{"formula": "CaNd2SnC", "sg": "P4/mmm", "case": "(100) surface", "xc": "RPBE", "non-dissociative N2 adsorption energy with the RPBE functional [eV]": -0.50}